With r²SCAN+U, we obtain for V$_{4}$OF$_{11}$ [C2] a calculated band gap of 0.86 eV. With r²SCAN+rVV10, we obtain for the (100) surface of Sr2CoOsO6 [I4/m] (5.5 Å film) (remark: doubtful: it includes the strain energy of another functional's geometry) a specific surface energy of 1.38 J/m². With r²SCAN, we obtain for BaAgSF [P4/nmm] a hydrostatic pressure coefficient of the energy gap of 47.1 meV/GPa, a calculated bandgap volume deformation potential α$_{V}$ of -2.72 eV, a calculated volume deformation potential of the minimum direct band gap of -2.72 eV and a K of 57.7 GPa. Calculations on LaV3O9 [C2221] with a fit to the RPA's screening (on r²SCAN's bands) yield a screening parameter μ of 1.27 Å⁻¹. With HISS, we obtain for the (010) surface of In6Ga2Bi [C2/m] (9.4 Å film) (remark: doubtful: it includes the strain energy of another functional's geometry) a specific surface energy of 0.37 J/m². Calculations on orthorhombic palladium disulfide (300 K) with r²SCAN+rVV10 yield a median free path ℓ of the phonons that carry heat of 91 nm, a median group speed of heat-conducting phonon modes of 3.3 km/s and a median lifetime of heat-carrying phonons of 29 ps. With GGA-PBEsol, we obtain for Fe$_{2}$BiSbO$_{8}$ [Immm] (ε_[100] = +1.6%, uniaxial) (remark: doubtful: the gap is so narrow that the bands may be crossed or inverted) a calculated band gap of 0.07 eV. Calculations on DyRu2Ge2 [I4/mmm] with r²SCAN yield an average volume of dysprosium atoms by Bader partitioning of 16.6 Å3, an average volume of ruthenium atoms by Bader partitioning of 18.9 Å3 and an average volume of germanium atoms by Bader partitioning of 16.7 Å3. Calculations on LaNiP [I41md] with r²SCAN (remark: metallic, and in good metals electrons carry most of the heat) yield a Pugh's ratio B/G of 2.14, a P-wave velocity V$_{P}$ of 5.24 km/s, a transverse sound velocity of 2.81 km/s, an average speed of sound of 3.14 km/s, a Debye temperature θ$_{D}$ of 350 K and a minimum lattice contribution to the thermal conductivity of 0.85 W/mK. Calculations on Zr$_{2}$Pd$_{2}$GaBi [I$\bar{4}$2d] with r²SCAN yield a mean energy of the longitudinal polar phonons of 25 meV. Calculations on AuAlSe$_{2}$ [I$\bar{4}$2m] with r²SCAN+rVV10 yield a ⟨q$_{Bader}$⟩(Au) of -0.09 e, a ⟨q$_{Bader}$⟩(Al) of 2.16 e and a ⟨q$_{Bader}$⟩(Se) of -1.04 e. Calculations on Ba$_{2}$Cd$_{2}$O$_{2}$SeS [P3m1] with r²SCAN+rVV10 shifted to the HSE06 gap yield a calculated energy difference ΔE (absorption onset minus band gap) of 0.05 eV, a direct absorption edge (α = 10 μm⁻¹) of 3.33 eV, a direct absorption coefficient at 589 nm of 0.00 per μm and a maximum theoretical PV efficiency for a 0.5-micrometer-thick absorber (direct absorption only) of 8.9 %.